{"compound": "C4H6Mn2O6", "space_group": "P21/c", "method": "r²SCAN+U+rVV10", "C a-axis RMS displacement at 298 K [Å]": 0.097, "r.m.s. amplitude of vibration of carbon parallel to the b axis at 298 K [Å]": 0.128, "r.m.s. amplitude of thermal vibration of C along the c-axis at T = 298 K [Å]": 0.150, "O a-axis RMS displacement at 298 K [Å]": 0.115, "r.m.s. amplitude of vibration of oxygen parallel to the b axis at 298 K [Å]": 0.114, "r.m.s. amplitude of thermal vibration of O along the c-axis at T = 298 K [Å]": 0.131}
{"compound": "MnTi2O5", "space_group": "#15", "method": "r²SCAN+U", "Mn a-axis RMS displacement at 298 K [Å]": 0.091, "r.m.s. amplitude of vibration of manganese parallel to the b axis at 298 K [Å]": 0.067, "r.m.s. amplitude of thermal vibration of Mn along the c-axis at T = 298 K [Å]": 0.084, "Ti a-axis RMS displacement at 298 K [Å]": 0.064, "r.m.s. amplitude of vibration of titanium parallel to the b axis at 298 K [Å]": 0.068, "r.m.s. amplitude of thermal vibration of Ti along the c-axis at T = 298 K [Å]": 0.068}